First-principles data

zinc silicate-III (Pnma, orthorhombic) | HSE | total magnetic moment: 0.00 μB/formula unit
cubic copper iodide (CuI) (F-43m, cubic) | r²SCAN | total magnetic moment: 0.00 μB/formula unit
tetragonal MnAu4Se4 (I-42m, tetragonal) | r2SCAN+rVV10 (remark: another spin order may be lower) | total magnetic moment per formula unit: 3.95 μB
orthorhombic CrSr2O3H (Immm, orthorhombic) | HSE12s (remark: not the ground state) | net moment: 3.00 μB/formula unit
BeAl2S4 (I-4) | HSE | total magnetic moment per formula unit: 0.00 Bohr magnetons
tetragonal USbN (P4/nmm, tetragonal) | r²SCAN | total magnetic moment per formula unit: 0.00 Bohr magnetons
Sr2BiScO6 (P21/c) | GGA-PBE | net moment per formula unit: 0.00 μB
FePt2Ni (C2/m) | GGA-PBEsol (remark: another spin order may be lower) | total magnetic moment: 4.71 μB/formula unit
rhombohedral CrGaInScO6 (R3, rhombohedral) | LDA (remark: another spin order may be lower) | net moment: 3.0 μB/formula unit
monoclinic YSbS3 (P2_1/c, monoclinic) | r2SCAN+rVV10 | net magnetic moment: 0.00 μB/formula unit
CeTeCl (Pnma) | r2SCAN+rVV10 | magnetic moment per formula unit: 0.00 μB
cubic Ir2Gd (Fd-3m, cubic) | GGA-PBE | total spin moment: 7.0 μB/formula unit
orthorhombic PdAsSe (Pbcn, orthorhombic) | r2SCAN+rVV10 | magnetic moment per formula unit: 0.00 μB
monoclinic C2H6O2Se (C2/c, monoclinic) | r2SCAN+D4 | total magnetic moment per formula unit: 0.00 Bohr magnetons
tetragonal BaLi2GeO4 (I-42m, tetragonal) | r²SCAN | magnetic moment: 0.00 μB per formula unit
rhombohedral Ni4CuSe5 (R3m, rhombohedral) | r2SCAN+rVV10 | total magnetic moment: 0.22 μB per formula unit
tetragonal Ir2CsGeSi (I4mm, tetragonal) | r²SCAN | net moment: 0.00 μB/formula unit
hexagonal Co5Mn2Ca (P6_3/mmc, hexagonal) | r²SCAN | total spin moment per formula unit: 15.90 μB
trigonal In4LiSe5 (P-3m1, trigonal) | r²SCAN | net magnetic moment: 0.00 μB per formula unit
triclinic Ti8Fe2O19 (P-1, triclinic) | r2SCAN+U | total magnetic moment per formula unit: 0.00 Bohr magnetons
Na16In4SiTe12 (I23) | HSE | net moment per formula unit: 0.00 μB
RbK4Np3O12 (I4/mmm) | r2SCAN+U | magnetic moment: 0.00 μB/formula unit
trigonal Pd2Co5Pt (P3m1, trigonal) | GGA-PBEsol (remark: another spin order may be lower) | total spin moment: 9.04 μB/formula unit
monoclinic VAl3O6 (P2_1/m, monoclinic) | r2SCAN+U | magnetic moment: 0.00 μB per formula unit